Computed values

r²SCAN run on C in Fd-3m, P on C's site next to Si on C's site finished: (−/+) CTL above the VBM = 4.08 eV
DD-RSH-CAM run on orthorhombic GaAlO3 in Pna2_1, point defect v_O, site 4a at 0.15 0.83 0.82 (remark: further charges may be stable) finished: (+/2+) CTL above the VBM = 5.39 eV, (+/2+) CTL below the CBM = 1.62 eV, (0/+) CTL above the VBM = 5.52 eV, (0/+) CTL below the CBM = 1.49 eV
HSE06 run on periclase (magnesium oxide), F_O–N_O center finished: (+/2+) CTL above the VBM = 0.61 eV, (+/2+) CTL below the CBM = 5.93 eV, (0/+) CTL above the VBM = 1.99 eV, (0/+) CTL below the CBM = 4.55 eV
HSE06 run on orthorhombic MgHg2S3 in Imm2, point defect Li_Mg finished: (−/+) CTL above the VBM = 0.50 eV, (−/+) CTL below the CBM = 1.04 eV
r2SCAN with HSE06 band edges run on α-quartz SiO2 in P3221, As on O's site (remark: further charges may be stable) finished: (−/0) CTL above the VBM = 5.16 eV, (−/0) CTL below the CBM = 2.62 eV
HSE06 run on orthorhombic HfO2 (hafnium oxide) in Pca2_1, Ti_Hf–O_i center finished: (0/2+) CTL above the VBM = 1.04 eV, (0/2+) CTL below the CBM = 5.04 eV, (2−/0) CTL above the VBM = 2.44 eV, (2−/0) CTL below the CBM = 3.65 eV, (3−/2−) CTL above the VBM = 4.05 eV, (3−/2−) CTL below the CBM = 2.04 eV
r²SCAN run on diamond-cubic Ge in Fd-3m, B on Ge's site next to N on Ge's site finished: (−/0) CTL above the VBM = 0.35 eV, (3−/−) CTL above the VBM = 0.43 eV, (4−/3−) CTL above the VBM = 0.58 eV
DD-RSH-CAM run on Ca(OH)Cl in P63mc, N on O's site (remark: further charges may be stable) finished: (2+/3+) CTL above the VBM = 1.69 eV, (2+/3+) CTL below the CBM = 7.24 eV, (+/2+) CTL above the VBM = 2.68 eV, (+/2+) CTL below the CBM = 6.26 eV, (0/+) CTL above the VBM = 3.38 eV, (0/+) CTL below the CBM = 5.56 eV